DFT results

Calculations on YGdO₂Br₂ (P4mm, #99) with r²SCAN+rVV10 yield a Vzz at the Gd nucleus of 13.6 ×10²¹ V/m², a Gd quadrupolar asymmetry parameter ηQ of 0.00, a Gd quadrupolar coupling constant CQ (absolute value) of 419 MHz, a highest nuclear quadrupole resonance frequency of gadolinium of 209 MHz, a Vzz at the Y nucleus of 8.13 ×10²¹ V/m² and an Y quadrupolar asymmetry parameter ηQ of 0.00.